DFT results

When PbZr<sub>3</sub>O<sub>8</sub>(112) surface (I-42m) (terminated by 2 O, with O beneath, from the bulk band edges) is calculated with hybrid DFT (HSE06), the surface electron affinity χ is 4.23 eV.
We ran hybrid DFT (HSE06) on Y<sub>2</sub>IrO<sub>6</sub>(010) surface (P2<sub>1</sub>/c) (O-terminated, with O and Y beneath, from the bulk band edges) and found that its surface electron affinity χ is 5.32 eV.
We ran r2SCAN+rVV10 on Ag<sub>2</sub>ZrTe<sub>3</sub>(40-1) surface (C2/m) (Te-terminated, with a half-occupied layer of Ag and Te beneath, from the bulk band edges) and found that its surface electron affinity χ is 4.41 eV.
We ran r2SCAN+U on the (001) surface of Sr2CoWO6 (P21/c) (ending in O over 2 Sr, from the bulk band edges) and found that its surface electron affinity χ is 1.19 eV.
We ran hybrid DFT (HSE06) on TlCl<sub>2</sub>(101) surface (I4<sub>1</sub>/a) (TlCl-terminated, with Cl beneath, from the bulk band edges) and found that its surface electron affinity χ is 4.27 eV.
We ran DFT (r2SCAN) on a (100) slab of CsNH<sub>2</sub>SO<sub>3</sub> (cesium sulfamate) (P2<sub>1</sub>/c) (H-terminated, with O beneath, from the bulk band edges) and found that its surface electron affinity χ is 0.26 eV.
We ran DFT (r2SCAN) on the (001) surface of SrRuO3 (P21/m) (ending in O over RuO, from the bulk band edges) and found that its surface electron affinity χ is 3.75 eV.
We ran DFT-PBEsol on a (111) slab of Cs2ThI6 (about 14 Å thick (on the ordered crystal's own axes), with Br for the outermost I) and found that its electron affinity χ is 2.42 eV.
We ran hybrid DFT (HSE06) on the (001) surface of SiS2 (P21/c) (ending in 2 S over S, from the bulk band edges) and found that its surface electron affinity χ is 2.98 eV.
We ran DFT (LDA) on Pb<sub>4</sub>GeSe<sub>5</sub>(100) surface (I4) (9.5 Å thin film) and found that its surface electron affinity χ is 3.87 eV.
When the (001) surface of Cu2MgSiTe3S (Cm) (ending in half a plane of Cu over Te, from the bulk band edges) is calculated with r2SCAN+rVV10, the surface electron affinity χ is 3.56 eV.
When the (11-20) surface of OsTlO3 (R-3) (8.2 Å film) is calculated with DFT (r2SCAN), the surface electron affinity χ is 4.33 eV.
We ran hybrid DFT (HSE06) on the (110) surface of GdBiO4 (C2/c) (ending in O over Bi, from the bulk band edges) and found that its surface electron affinity χ is 4.22 eV.
We ran DFT (r2SCAN) on the (1-10) surface of ZnV3O8 (P1) (ending in O over O and Zn, from the bulk band edges) and found that its surface electron affinity χ is 5.92 eV.
We ran hybrid DFT (HSE06) on LaIr<sub>3</sub>Si<sub>7</sub>(11-23) surface (R-3c) (Si-terminated, with La beneath, from the bulk band edges) and found that its surface electron affinity χ is 2.84 eV.
When the (10-1) surface of Ca4GaNbO8 (P21/c) (ending in Ca over O, from the bulk band edges) is calculated with DFT (r2SCAN), the surface electron affinity χ is 1.21 eV.